Calculated properties

MACE-MPA-0 (machine-learned potential) predicts that Zr$_{2}$TaVNb$_{12}$ (Imm2) has a volume of the unit cell (Z = 2) of 593.3 Å³. r2SCAN gives Co$_{2}$RuGa$_{4}$ (P4/mmm) a volume of the unit cell of 95.06 Å³ and a number of atoms in the cell of 7. r2SCAN predicts that Ti$_{2}$V$_{5}$Ga (Fm$\bar{3}$m) has a volume of the unit cell (Z = 16) of 1897 Å³. optB86b-vdW predicts that silica (P6$_{3}$22) has a volume of the unit cell of 187.0 Å³, a number of atoms in the cell of 12 and a volume per atom of 15.58 Å³.